Computed values

Recoil-free γ-ray resonance absorption by antimony-121 in Sn₅SbSe₇ [Cmcm, no. 63] was studied in r²SCAN+rVV10, where its Sb isomer shift relative to InSb equals -7.07 mm/s, its Sb quadrupole coupling constant equals 3.44 mm/s, its EFG Vzz (Sb) equals -7.84 ×10²¹ V/m² and its ηQ(Sb) equals 0.01.

The 121Sb Mössbauer spectrum of EuMg5Bi2Sb2 [P-3m1] was studied in r²SCAN+rVV10, where its Sb isomer shift relative to InSb equals 1.52 mm/s, its Sb quadrupole coupling constant equals -0.31 mm/s, its EFG Vzz (Sb) equals 0.70 ×10²¹ V/m² and its ηQ(Sb) equals 0.00.

Within r²SCAN+rVV10, the 121Sb Mössbauer spectrum of Sb2O2(SO4) [P21212] is found to have a Sb isomer shift relative to InSb of -5.01 mm/s, a Sb quadrupole coupling constant of 20.08 mm/s, an EFG Vzz (Sb) of -45.8 ×10²¹ V/m² and a ηQ(Sb) of 0.76.

Recoil-free γ-ray resonance absorption by antimony-121 in V₂RbSbO₈ [Pnma, no. 62] was studied in DFT (r2SCAN), where its Sb isomer shift relative to InSb equals 9.01 mm/s, its Sb quadrupole coupling constant equals -0.65 mm/s, its EFG Vzz (Sb) equals 1.49 ×10²¹ V/m² and its ηQ(Sb) equals 0.42.

The 121Sb Mössbauer spectrum of K2Ca2SbP [P4mm] was studied in r²SCAN+rVV10, where its Sb isomer shift relative to InSb equals 1.40 mm/s, its Sb quadrupole coupling constant equals -3.22 mm/s, its EFG Vzz (Sb) equals 7.35 ×10²¹ V/m² and its ηQ(Sb) equals 0.00.

Recoil-free γ-ray resonance absorption by antimony-121 in Pt₆Sr₂SbAs [Pmmn, no. 59] was studied in DFT (r2SCAN), where its Sb isomer shift relative to InSb equals 2.49 mm/s, its Sb quadrupole coupling constant equals 3.74 mm/s, its EFG Vzz (Sb) equals -8.53 ×10²¹ V/m² and its ηQ(Sb) equals 0.56.

Within DFT (r2SCAN), recoil-free γ-ray resonance absorption by antimony-121 in Tl₂Sb₂OF₁₀ [P2/c, no. 13] is found to have a Sb isomer shift relative to InSb of 9.58 mm/s, a Sb quadrupole coupling constant of 2.94 mm/s, an EFG Vzz (Sb) of -6.70 ×10²¹ V/m² and a ηQ(Sb) of 0.36.

The 121Sb Mössbauer spectrum of LaNiRhSbAs [P4/nmm] was studied in DFT (r2SCAN), where its Sb isomer shift relative to InSb equals 2.10 mm/s, its Sb quadrupole coupling constant equals 0.17 mm/s, its EFG Vzz (Sb) equals -0.38 ×10²¹ V/m² and its ηQ(Sb) equals 0.00.

Recoil-free γ-ray resonance absorption by antimony-121 in Ge₄SbTe₅ [Immm, no. 71] was studied in r²SCAN+rVV10, where its Sb isomer shift relative to InSb equals -4.87 mm/s, its Sb quadrupole coupling constant equals 3.67 mm/s, its EFG Vzz (Sb) equals -8.37 ×10²¹ V/m² and its ηQ(Sb) equals 0.45.